| formula | space group | case | method | remark | substitution energy [eV] |
|---|---|---|---|---|---|
| Ti-Ru compound Ti3Ru | P4/mmm, tetragonal | substitutional Ta impurity at the Ti site (Ta(Ti)) (14-fold site), 1 in 24 | LDA | doubtful: it includes the strain energy of another functional's geometry | 0.00 |
| Ge5Si | P31m, trigonal | substitutional C impurity at the Si site (C(Si)), 1 in 6 | HSE06 | - | 2.08 |
| YAg7Al5 | C2 | Ga substituting for Al (next to 6 Ag and 4 Al), 1 in 10 | HSE06 | - | 0.07 |
| HfNi2Si2 | I4/mmm | Sb substituting for Hf, 1 in 5 | MACE-MPA-0 (machine-learned potential) | - | 3.97 |